Calculated properties

| formula | space group | theory | result |
|---|---|---|---|
| Ga₂Sr | P6₃/mmc, no. 194 | DFT-PBEsol | unit cell volume 140.0 Å³; number of atoms in the cell 6 |
| AlBNSb | P3m1, no. 156 | DFT-PBEsol | conventional cell volume (4 atoms) 57.56 Å³ |
| La₂O₂Se | P3̄m1, no. 164 | r2SCAN+rVV10 | unit cell volume 103.0 Å³; number of formula units Z 1 |
| As₂Ca₂Cd | Cmc2₁, no. 36 | r2SCAN+rVV10 | cell volume 500.8 Å³; number of atoms in the cell 20 |
| GaLiS₂ | P3m1, no. 156 | DFT-r2SCAN | unit cell volume (4 atoms) 80.84 Å³; volume per atom 20.21 Å³ |
| Te2As2S | R-3m | PET-OMat-S+D3(BJ) (machine-learned potential) | unit cell volume (hexagonal axes) 372.0 Å³; number of atoms in the cell 15 |
| Ni2AlGe3 | P-4m2 | DFT-PBEsol | conventional cell volume (6 atoms) 88.80 Å³; volume per atom 14.80 Å³ |
| Al₆Cu₆Hf | Immm, no. 71 | DFT-r2SCAN | unit cell volume 357.2 Å³; number of formula units Z 2 |
| MoReS₂Se₂ | P3m1, no. 156 | r2SCAN+rVV10 | volume of the unit cell (Z = 1) 115.0 Å³ |
| BaH₆Si | Fm3̄m, no. 225 | PET-MAD-S 1.6 (machine-learned potential) | unit-cell volume (Z = 4) 532.7 Å³ |
| Ag₅AuSn₂ | Pmm2, no. 25 | DFT-r2SCAN | unit-cell volume (8 atoms) 150.7 Å³ |
| C₆H₄N₂O₆ | P2₁/c, no. 14 | r2SCAN+rVV10 | unit-cell volume (72 atoms) 691.2 Å³ |
| InNb₆Sn | Pm3̄, no. 200 | DFT-PBEsol | unit-cell volume 144.9 Å³; number of atoms in the cell 8; volume per atom 18.12 Å³ |
| VS2 | R-3m | r2SCAN+D3(BJ)-ATM | conventional cell volume (hexagonal axes, 9 atoms) 162.0 Å³ |
| O₃SrZr | Pnma, no. 62 | SevenNet-l3i5+D3(BJ) (machine-learned potential) | unit-cell volume 281.4 Å³; number of formula units Z 4; volume per atom 14.07 Å³ |
| KUF6 | R-3 | DFT-HSE06 | unit cell volume (hexagonal axes) 416.3 Å³; number of formula units Z 3; volume per atom 17.35 Å³ |
| O₆Pb₂SnZr | I4mm, no. 107 | SevenNet-0 (machine-learned potential) | cell volume V (20 atoms) 292.6 Å³ |
| GeSi₅Sn₆ | P3m1, no. 156 | DFT-r2SCAN | volume of the unit cell (Z = 1) 328.3 Å³ |
| As₄Rh₄Sr₃ | I4̄3m, no. 217 | DFT-r2SCAN | unit cell volume (22 atoms) 460.0 Å³; volume per atom 20.91 Å³ |
| BaSrPb | Pnma | DFT-r2SCAN | unit cell volume (12 atoms) 508.9 Å³; volume per atom 42.41 Å³ |
| B11 AgZr | - | DFT-r2SCAN | cell volume 80.01 Å³; number of atoms in the cell 4; volume per atom 20.00 Å³ |
| CaAg2Te2 | P-3m1 | SCAN+rVV10 | conventional cell volume (Z = 1) 134.2 Å³ |
| As₂LiSn₂ | C2/m, no. 12 | DFT-PBE | unit cell volume (10 atoms) 241.4 Å³; volume per atom 24.14 Å³ |
| Ta3Ru | Fm-3m | r2SCAN+rVV10 | unit-cell volume (16 atoms) 265.3 Å³ |